Simulation summary

r2SCAN+rVV10 predicts that AgBi2Se4 (space group C2/m, #12) has a normalized first moment of the occupied Se 4p projected density of states about EF of -2.41 eV.

r2SCAN+rVV10 predicts that CuSbSnTe3 (space group P2_1/m, #11) has a normalized first moment of the occupied Sb 5s projected density of states about EF of -9.32 eV, a Sb 5p PDOS per atom integrated over occupied states of 2.8, a Te 5s PDOS per atom integrated over occupied states of 1.8, a normalized first moment of the occupied Te 5s projected density of states about EF of -11.59 eV, a Te 5p PDOS per atom integrated over occupied states of 4.3 and a normalized first moment of the occupied Te 5p projected density of states about EF of -3.12 eV.

r2SCAN+rVV10 predicts that La5Te4Tl (space group I4/m, #87) has a normalized first moment of the occupied La 4f projected density of states about EF of -2.03 eV, a Te 5s PDOS per atom integrated over occupied states of 1.6, a normalized first moment of the occupied Te 5s projected density of states about EF of -12.12 eV, a Te 5p PDOS per atom integrated over occupied states of 4.4 and a normalized first moment of the occupied Te 5p projected density of states about EF of -3.86 eV.

r2SCAN+rVV10 predicts that CuInTe3Zr (space group Pnma, #62) has a normalized first moment of the occupied Zr 4d projected density of states about EF of -3.08 eV, a Te 5s PDOS per atom integrated over occupied states of 1.7, a normalized first moment of the occupied Te 5s projected density of states about EF of -11.72 eV, a Te 5p PDOS per atom integrated over occupied states of 4.5 and a normalized first moment of the occupied Te 5p projected density of states about EF of -3.28 eV.